formula, symmetry, system, functional, result
tetragonal AgGa3As2Te2, P-4m2, -, GGA-PBEsol, softest optical mode frequency at q = 0 (negative if unstable) 27.92 1/cm
ZnSnxSi1−xP2 (x = 0.25), I-42d, random solid solution, HSE, "band gap from the valence band maximum to the conduction band edge near k = (0.07, 0, 1) 2.01 eV"
monoclinic BiAs3Se6, P21/m, +1.5% isotropic strain within the (001) plane, HSE, theoretical band gap 1.0 eV
orthorhombic uranium copper germanide U3Cu4Ge4, Immm, -, r²SCAN, main component V_zz of the EFG tensor at Cu -2.19 ×10²¹ V/m²; quadrupole asymmetry parameter for copper 0.51; magnitude of the Cu quadrupole coupling constant 11.7 MHz; highest nuclear quadrupole resonance frequency of copper 6.08 MHz